Computed values

When Li6FeBr6Cl2 (I4/mmm) is calculated with r2SCAN+U shifted to the HSE06 gap, the optical absorption edge at 10 μm⁻¹ (direct transitions only) is 5.25 eV, the α_dir(589 nm) is 0.00 per μm and the maximum theoretical PV efficiency for a 0.5-micrometer-thick absorber (direct absorption only) is 0.0 %.

We ran r2SCAN+U+rVV10 shifted to the HSE06 gap on Rb2MnFeCl6 (Immm) and found that its optical absorption edge at 10 μm⁻¹ (direct transitions only) is 4.98 eV, its α_dir(589 nm) is 0.00 per μm and its maximum theoretical PV efficiency for a 0.5-micrometer-thick absorber (direct absorption only) is 0.0 %.

We ran r2SCAN shifted to the HSE06 gap+SOC on U3PbTl4O12 (Im-3m, no. 229) and found that its optical absorption edge at 10 μm⁻¹ (direct transitions only) is 3.95 eV, its α_dir(589 nm) is 0.00 per μm and its maximum theoretical PV efficiency for a 0.5-micrometer-thick absorber (direct absorption only) is 2.1 %.

We ran r2SCAN+rVV10 shifted to the HSE06 gap on AuFrBr3 (I4/mmm, no. 139) and found that its optical absorption edge at 10 μm⁻¹ (direct transitions only) is 0.94 eV, its α_dir(589 nm) is 38 per μm and its maximum theoretical PV efficiency for a 0.5-micrometer-thick absorber (direct absorption only) is 26.8 %.